According to r²SCAN, CuY<sub>3</sub>GeSe<sub>7</sub> (P6<sub>3</sub>) has an Y rms vibrational amplitude per axis at 0 K of 4.3 pm and an Y rms vibrational amplitude per axis at room temperature of 10.2 pm.

At the r²SCAN level, wurtz-stannite MgCu<sub>2</sub>SiS<sub>4</sub> shows a Cu rms vibrational amplitude per axis at 0 K of 5.3 pm and a Cu rms vibrational amplitude per axis at room temperature of 12.2 pm.

According to r²SCAN, stannous oxide (SnO) (Pmn2<sub>1</sub>) has an O rms vibrational amplitude per axis at 0 K of 6.2 pm, an O rms vibrational amplitude per axis at room temperature of 12.7 pm, a Sn rms vibrational amplitude per axis at 0 K of 4.1 pm and a Sn rms vibrational amplitude per axis at room temperature of 11.9 pm.